Calculated properties

Calculations on Bi<sub>8</sub>Ga<sub>14</sub>TiRuO<sub>36</sub> (P2, no. 3) with r²SCANh yield a conventional cell volume of 782.4 Å³ and a number of formula units Z of 1.
With GFN1-xTB (tight binding), we obtain for B3 BeSe a cell volume V of 136.1 Å³ and a number of atoms in the cell of 8.